DFT results

Formula	Space group	Method	Result
CaCu3Pt4O12	Im-3	r2SCAN meta-GGA	shortest Cu–O distance 1.93 Å; shortest Pt–O distance 2.02 Å; shortest Ca–O distance 2.62 Å
Zr2Cu2GeSiAs2	P-4m2	r2SCAN meta-GGA	shortest Cu–As distance 2.50 Å; shortest Ge–Si distance 2.60 Å; shortest Zr–As distance 2.78 Å
AcAsCoO6	C2	r2SCAN+U	shortest As–O distance 1.82 Å; shortest Co–O distance 1.84 Å; shortest Ac–O distance 2.51 Å
FeRbSSe	C2/m	r2SCAN+rVV10	shortest Fe–S distance 2.23 Å; shortest Fe–Se distance 2.35 Å; shortest Rb–S distance 3.34 Å
Hf2MnNi3	P63/mmc	r2SCAN meta-GGA	nearest-neighbour spacing d(Ni–Ni) 2.44 Å; shortest Mn–Ni distance 2.46 Å; shortest Hf–Ni distance 2.85 Å
Ge3Pd6Sr2	P-62m	r2SCAN meta-GGA	shortest Pd–Ge distance 2.47 Å; shortest Sr–Pd distance 3.11 Å
Ba2BiCoO6	I4/mmm	r2SCAN+U	shortest Co–O distance 1.87 Å; shortest Bi–O distance 2.08 Å; shortest Ba–O distance 2.91 Å
FeH2I5	P21/m	r2SCAN+U+rVV10	shortest H–I distance 1.62 Å; shortest Fe–I distance 2.49 Å
CoNi2	Immm	r2SCAN meta-GGA	nearest-neighbour spacing d(Co–Co) 2.44 Å; nearest-neighbour spacing d(Ni–Ni) 2.44 Å
AgCaGe2Mg	I-4m2	r2SCAN meta-GGA	nearest-neighbour spacing d(Ge–Ge) 2.43 Å; shortest Ag–Ge distance 2.69 Å; shortest Mg–Ge distance 2.69 Å; shortest Ca–Ge distance 3.27 Å
NiPd2Pt	P4mm	r2SCAN meta-GGA	shortest Ni–Pt distance 2.58 Å; shortest Ni–Pd distance 2.59 Å; nearest-neighbour spacing d(Pd–Pd) 2.74 Å
GeMnPd	Pnma	r2SCAN meta-GGA	shortest Pd–Ge distance 2.46 Å; shortest Mn–Ge distance 2.67 Å
Mn3ReO6	P1	r2SCAN+U	shortest Re–O distance 1.86 Å; shortest Mn–O distance 2.06 Å
Nb7Ta4	P-1	r2SCAN meta-GGA	nearest-neighbour spacing d(Nb–Nb) 2.83 Å; shortest Ta–Nb distance 2.84 Å
La2O7ScTa	Imma	r2SCAN meta-GGA	shortest Ta–O distance 1.98 Å; shortest Sc–O distance 2.12 Å; shortest La–O distance 2.28 Å
AlCo4Mn3	I4/mmm	r2SCAN meta-GGA	shortest Mn–Co distance 2.43 Å; shortest Co–Al distance 2.47 Å
CmTiO4	P2/c	r2SCAN meta-GGA	shortest Ti–O distance 1.89 Å; minimum Cm–O interatomic distance 2.25 Å
Ge4Si2Sr3	C2/m	r2SCAN meta-GGA	shortest Ge–Si distance 2.43 Å; shortest Sr–Si distance 3.30 Å
CuMgO4Pd	Imma	r2SCAN+U	shortest Cu–O distance 1.98 Å; shortest Mg–O distance 1.98 Å; shortest Pd–O distance 2.00 Å
V4W5	C2/m	r2SCAN meta-GGA	shortest V–W distance 2.65 Å
Br6CsInTh	P-31c	r2SCAN+rVV10	shortest Th–Br distance 2.84 Å; shortest In–Br distance 3.30 Å; shortest Cs–Br distance 3.63 Å
Li2MnS4Sn	Pc	r2SCAN meta-GGA	shortest Sn–S distance 2.40 Å; shortest Mn–S distance 2.41 Å; shortest Li–S distance 2.43 Å
CaNiSnO(PO4)2	Pnma	r2SCAN+U	shortest P–O distance 1.52 Å; shortest Sn–O distance 1.94 Å; shortest Ni–O distance 2.05 Å; shortest Ca–O distance 2.30 Å
Ca3MgO8Si2	C2/c	r2SCAN meta-GGA	shortest Si–O distance 1.60 Å; shortest Mg–O distance 2.03 Å; shortest Ca–O distance 2.23 Å
LiRb2Sb2Y	Ibam	r2SCAN+rVV10	shortest Y–Sb distance 3.01 Å; shortest Li–Sb distance 3.03 Å; shortest Rb–Sb distance 3.68 Å
KLi3O4Pb	P-1	r2SCAN meta-GGA	shortest Li–O distance 1.94 Å; shortest Pb–O distance 2.07 Å; shortest K–O distance 2.62 Å
beta-quartz GeO2	-	r2SCAN meta-GGA	shortest Ge–O distance 1.73 Å
ordered MgTe0.5Se0.5	R-3m	r2SCAN meta-GGA	shortest Mg–Se distance 2.80 Å; shortest Mg–Te distance 2.92 Å
FeTe	Cmme	r2SCAN+rVV10	shortest Fe–Te distance 2.61 Å
Ag4Se4Ti	I-42m	r2SCAN+rVV10	shortest Ti–Se distance 2.44 Å; shortest Ag–Se distance 2.62 Å
GaMg2PdZn	P21/m	r2SCAN meta-GGA	shortest Pd–Ga distance 2.54 Å; shortest Zn–Ga distance 2.60 Å; shortest Mg–Zn distance 2.69 Å; shortest Mg–Ga distance 2.80 Å
Sr3AuZn	Pmmn	r2SCAN meta-GGA	shortest Au–Zn distance 2.61 Å; shortest Sr–Au distance 3.21 Å